## Rb2Au2PuSe4 (C2/m, no. 12)
HSE06 hybrid DFT results
calculated direct gap E_g^dir: 0.73 eV

## Au5Cu3 (P4/mmm)
EAM (force field) results
bulk elastic modulus: 140 GPa

## InGa4AlSb6 (P3m1)
r2SCAN meta-GGA results
a: 4.391 angstrom
length of lattice vector c: 21.55 angstrom
mass density: 5.312 g/cm³
mean nearest-neighbour (NN) spacing: 2.671 angstrom

## stannite CuZn2InS4 (I-42m, no. 121), temperature: 300
HSE06 hybrid DFT results
largest eigenvalue of the κ_l tensor at room temperature (HSE06 + BTE): 13.63 W/(m·K)
directionally averaged lattice thermal conductivity κ_L of the isotopically pure crystal at room temperature from the HSE06 phonon BTE: 13.68 W/(m·K)
4-phonon scattering normalised by total scattering for heat-transporting modes at room temperature (phonon Boltzmann equation, HSE06 hybrid DFT): 16.3 %
Λ at κ_cum/κ_L = 0.5 (HSE06 phonon BTE, 300 K): 260.3 nm
lattice thermal conductivity along the a axis at room temperature from the Boltzmann transport equation with HSE06: 13.46 W/(m·K)
b-axis lattice thermal conductivity at room temperature (HSE06, phonon BTE): 13.46 W/(m·K)

## V3B2 (P4/mbm, no. 127)
r2SCAN meta-GGA results
smallest principal plasma frequency: 3.65 eV
maximum directional plasma frequency ω_p,max: 4.66 eV
plasma frequency ω_p along a: 3.65 eV
plasma frequency ω_p along b: 3.65 eV
c-axis plasma frequency: 4.66 eV
√⟨v_F²⟩: 4.42 10⁵ m/s

## Cd5OS4 (I-4, no. 82), (120) face
r²SCAN+D3 results
surface ionization potential (semilocal DFT): 6.22 eV
surface semi-local DFT electron affinity (EA): 5.09 eV

## MoO(OH) (P2_1/m, no. 11)
r²SCAN+U+rVV10 shifted to the HSE06 gap results
n_∞: 2.10
ε_inf: 4.40
RI at 589 nm: 2.17
Δn(λ → ∞): 0.086
refractive-index anisotropy at 589 nm: 0.110
Abbe number: 21

## Pd6Se (R-3m, no. 166), +1% uniaxial strain along [1-100]
GGA-PBEsol results
calculated VBM–CBM gap: 0.00 eV

## Fe2GaSi (Pm-3m, no. 221)
r2SCAN meta-GGA results
DOS(E_F): 0.69 per eV per atom

## Mg3Pt2AuGa3 (P-62m, no. 189)
r2SCAN meta-GGA results
Bader partial charge averaged over Mg sites: 1.62 e
Bader partial charge averaged over Pt sites: -1.96 e
Bader partial charge averaged over Au sites: -1.51 e
Bader partial charge averaged over Ga sites: 0.19 e

## Ti4RhIr (P4/mmm)
r2SCAN meta-GGA results
EFG tensor eigenvalue V_zz for Rh: -1.21 ×10²¹ V/m²
electric field gradient asymmetry η at the rhodium nucleus: 0.00

## AlO0.33N0.78 in contact with InGaP2
r²SCAN with hybrid band edges results
remark: a learned potential made the glass; this method failed its lab check
electron tunneling barrier: 1.311 eV
hole tunneling barrier: 1.311 eV

## Ge6SnSi3C6 (Pm, no. 6)
PET-OMat-S+D3(BJ) (machine-learned potential) results
heat of formation: 0.37 eV atom⁻¹

## CaFI/WSTe bilayer
r²SCAN+rVV10 with HSE06 band edges results
conduction band offset E_c(CaFI) − E_c(WSTe): 1.15 eV

## Mg6PdAg2 (P-3m1, no. 164)
r2SCAN meta-GGA results
interband contribution to ε_2 at 0.5 eV: 55
interband contribution to ε_2 at 0.75 eV: 18
interband contribution to ε_2 at 1 eV: 10
interband contribution to ε_2 at 1.25 eV: 14
interband contribution to ε_2 at 1.5 eV: 20
interband contribution to ε_2 at 2 eV: 21

## MgNiB4 (Cmmm, no. 65)
r2SCAN meta-GGA results
DOS(E_F): 0.30 per eV per atom

## Sr3InRhO6 (R-3c, no. 167)
r2SCAN meta-GGA results
cell volume per atom: 13.9 Å³ per atom

## ordered In0.5Ga0.5P (P3m1, no. 156), at 0.5 GPa
GGA-PBEsol results
lowest zone-center optical phonon frequency (negative if imaginary): 59.91 cm⁻¹
κ_l,avg (300 K): 40.76 W/(m·K)
lattice thermal conductivity κ_⊥ (normal to c) at room temperature: 42.61 W/(m·K)
c-axis lattice thermal conductivity at room temperature: 37.05 W/(m·K)
mean phonon thermal conductivity κ_ph at room temperature, excluding phonon-isotope scattering: 41.92 W/(m·K)

## CsCl-type OsSi
DFT-LDA results
electronic DOS in a window of about ±0.4 eV centered on the Fermi energy: 0.163 states/eV per atom

## Mn4FeGa (C2/m, no. 12)
r2SCAN meta-GGA results
plasma energy ħω_p: 3.30 eV
√⟨v_F²⟩: 3.95 ×10⁵ m/s
product of resistivity and mean free path: 19.8 ×10⁻¹⁶ Ω m²
lowest Drude plasma frequency: 1.01 eV
maximum plasma frequency: 4.00 eV
electrical resistivity times electron mean free path (ρ·λ) for transport along the best axis: 13.8 ×10⁻¹⁶ Ω m²

## MgBe2P2 (P-3m1, no. 164), (11-20) face, 12.7 Å film
HSE06 hybrid DFT results
valence band maximum below the vacuum level: 5.05 eV

## Sc2InAl2 (Cmmm, no. 65)
r2SCAN meta-GGA results
In quadrupolar coupling magnitude: 213 MHz
highest pure quadrupole resonance frequency of indium: 34.6 MHz
EFG tensor eigenvalue V_zz for Al: 1.38 ×10²¹ V/m²
electric field gradient asymmetry η at the aluminum nucleus: 0.68
Al quadrupolar coupling magnitude: 4.88 MHz
highest pure quadrupole resonance frequency of aluminum: 1.36 MHz

## wurtzite-stannite Cu2HgGeS4, Mg at the Cu position
HSE06 hybrid DFT results
remark: further charges may be stable
donor level (+/0) above E_v: 1.18 eV
donor level (+/0) below E_c: 0.01 eV

## Rb3Sc2CrS6 (C2/m, no. 12)
r2SCAN meta-GGA results
effective valence band density of states (300 K): 6.4e+19 cm^-3
energy separation to the next valence band of the same spin: 0.00 eV
energy separation between the spin-up and spin-down valence-band maxima: 0.03 eV